First-principles data

| Crystal | Space group | Functional | Result |
|---|---|---|---|
| MgAuP | P6_3/mmc, No. 194 | DFT-LDA | cell volume 106.1 Å³; number of atoms in the cell 6; volume per atom 17.68 Å³ |
| TiSn2O6 | P4_2/mnm, No. 136 | r2SCAN meta-GGA | cell volume 207.9 Å³; number of atoms in the cell 18 |
| LiHgCl3 | Pm-3m | PET-MAD-S 1.6 (machine-learned potential) | cell volume 144.7 Å³; number of formula units Z 1 |
| YAuS2 | R-3m, No. 166 | r2SCAN meta-GGA | cell volume (hexagonal axes) 320.5 Å³; number of formula units Z 3 |
| Ta3MoFe8 | R3m, No. 160 | r2SCAN meta-GGA | cell volume (hexagonal axes, Z = 3) 480.2 Å³ |
| Li2Mg | Cmcm | r2SCAN meta-GGA | cell volume (Z = 4) 248.3 Å³ |
| Ti2MoNbRu4 | Pmmm, No. 47 | PET-MAD-S 1.6 (machine-learned potential) | cell volume (Z = 1) 119.6 Å³; volume per atom 14.95 Å³ |
| Nb3As2Te2 | P-3m1, No. 164 | r²SCAN+rVV10 | cell volume (Z = 1) 150.9 Å³; volume per atom 21.56 Å³ |
| Cr3Si | Fm-3m, No. 225 | MACE-MPA-0 (machine-learned potential) | cell volume 181.7 Å³; number of atoms in the cell 16 |
| Lu5In3 | P6_3/mcm, No. 193 | r2SCAN meta-GGA | cell volume 432.8 Å³; number of formula units Z 2 |
| Co3PtMn4 | Im-3m, No. 229 | DFT (PBEsol) | cell volume (Z = 2) 193.2 Å³ |
| RhBe3 | I4/mmm, No. 139 | r2SCAN meta-GGA | cell volume (8 atoms) 76.00 Å³; volume per atom 9.500 Å³ |
| InGa2TeSSe | Cm, No. 8 | MACE-MPA-0+D3(BJ) (machine-learned potential) | cell volume (24 atoms) 647.7 Å³; volume per atom 26.99 Å³ |
| HfZr2NiPt2Al3 | Amm2, No. 38 | r2SCAN meta-GGA | cell volume 306.2 Å³; number of atoms in the cell 18 |
| La2MgNbO6 | P2_1/c, No. 14 | r2SCAN meta-GGA | cell volume (Z = 2) 256.8 Å³ |
| Tl2SnTeSe5 | Cmc21 | r²SCAN+rVV10 | cell volume 1043 Å³; number of formula units Z 4; volume per atom 28.97 Å³ |